Computed values

cubic LaAlO3 (Pm-3m), (100) surface, ending in half a plane of LaO over AlO2 by r²SCAN => surface energy 1.98 J/m2
NaLaNb4O12(0 0 1) surface (I4/mmm) by r2SCAN+rVV10 => surface energy 1.12 J/m2
Ti4VGe3 (P-31m), (0001) surface by r²SCAN => surface energy 1.84 J/m2
TiMn2 Laves phase(10-12) surface by r²SCAN => surface energy 2.31 J/m2